Computed values

YAuIn [P6̄2m, #189]
functional: r²SCAN, with independent particles
k_film(193 nm): 1.77
refractive index n of the film at 193 nm: 1.36
thickness needed to block 193 nm light to OD 3: 62 nm

orthorhombic perovskite TbScO₃
functional: r²SCAN with the gap of HSE06, with independent particles
k_film(193 nm): 0.04
refractive index n of the film at 193 nm: 2.69